With r2SCAN meta-GGA, we obtain for Sr₂Pt₂Si (#15) (remark: metallic, and in good metals electrons carry most of the heat) a B/G ratio of 2.13, a vl of 3.72 km/s, a sound velocity vT (shear mode) of 2.00 km/s, an average sound velocity of 2.23 km/s, a Debye temperature of 234 K and a lower limit of lattice thermal conductivity of 0.53 W/m-K. Calculations on BaMn2Fe4O11 (Cc) with r2SCAN+U yield a formation energy from the elements of -2.0 eV/atom. Calculations on LaNb₂Ru₃ (#123) (+1.6% biaxial strain in the (100) plane) with r2SCAN meta-GGA yield a lowest ω_opt(Γ) (< 0 if imaginary) of 56.25 cm⁻¹. With r2SCAN meta-GGA, we obtain for Pd₈GeBi₂ (#12) a N_4d(EF) of Pd in states/(eV·Pd atom) of 0.25, a N_4s(EF) of Ge in states/(eV·Ge atom) of 0.070, a N_4p(EF) of Ge in states/(eV·Ge atom) of 0.30, a N_6s(EF) of Bi in states/(eV·Bi atom) of 0.062 and a N_6p(EF) of Bi in states/(eV·Bi atom) of 0.42. With r2SCAN+rVV10, we obtain for Cr₂AlC (0001) on Si₃Ge (110) [diamond structure (100)] (remark: this method failed a lab check: work of separation) a work per unit area to separate the interface into two free surfaces of 3.97 J m⁻². With r2SCAN+DMFT at 600 K with a fixed double counting, we obtain for MgVN₂ (#166) (double counting: fixed, bands: r2scan, kelvin: 600) a relative DMFT spectral weight of the magnetic ions at the poorer gap edge (taken as 0 for no gap or a gap set by a wide band) of 0.00 %. With r2SCAN+rVV10 with HSE06 band edges, we obtain for the O_N defect in C₉H₅N₃ (#14) (site 4e at 0.27 0.08 0.11, in equilibrium with the phases into which the crystal would decompose) (remark: further charges may be stable) a ΔHf (EF = E_VBM + Eg/2) of 1.66 eV. Calculations on TiV₆Sn₆ (#191) with r2SCAN meta-GGA yield a cohesive energy (E_coh) of 4.18 eV/atom. With DD-RSH-CAM, we obtain for Si on S's site in zinc-blende ZnS (F-43m) a zero-phonon line for hole capture in charge state -1 of 2.36 eV, a relaxation energy for hole capture in charge state -1 of 0.50 eV, a mean energy of the phonons coupled to hole capture by a centre of charge -1 of 25 meV, a lower bound on the HR factor for hole capture at charge -1 of 20.1, a crossing-point barrier for nonradiative multiphonon hole capture by the center in charge state -1 of 1.73 eV and a vertical emission energy for radiative hole capture by the -1 state of 1.86 eV. Calculations on K₃Na₂TlF₆ (#12) with r2SCAN meta-GGA yield a NN Na–F separation of 2.35 Å, a NN K–F separation of 2.51 Å and a NN Tl–F separation of 2.66 Å. Calculations on Sc₃MgRu₂ (#123) with r2SCAN meta-GGA yield an a-axis resistivity at 300 K of 13 micro-ohm cm and a resistivity parallel to c at 300 K of 11 micro-ohm cm. With mBEEF, we obtain for ordered Mg₀.₇₅Cd₀.₁₂₅Zn₀.₁₂₅ (#139) a mean atomic volume of 21 Å^3/atom. Calculations on a random alloy of Zr₅Ge₂.₂₅Pt₀.₇₅ (#193) with r2SCAN meta-GGA yield a formation energy from the elements of -0.8 eV/atom. Calculations on wurtzite-stannite Cu2ZnGeS4 (Pmn21) with r2SCAN meta-GGA yield a r2SCAN Boltzmann-transport lattice thermal conductivity κl along the best-conducting direction at 300 K of 9.20 W/m-K. With r2SCAN meta-GGA, we obtain for HfNiAs (Pnma) an average Hf Bader charge of 1.53 e, an average Ni Bader charge of -0.36 e and an average As Bader charge of -1.17 e. With r2SCAN meta-GGA, we obtain for K3(HF)2(HSO4)(SO4) (C2) a potassium 3p occupation number per atom of 6.0, an occupied K 3p band centre relative to the VBM of -10.68 eV, a hydrogen 1s occupation number per atom of 0.3, an occupied H 1s band centre relative to the VBM of -7.50 eV, a sulfur 3p occupation number per atom of 1.3 and an occupied S 3p band centre relative to the VBM of -5.74 eV.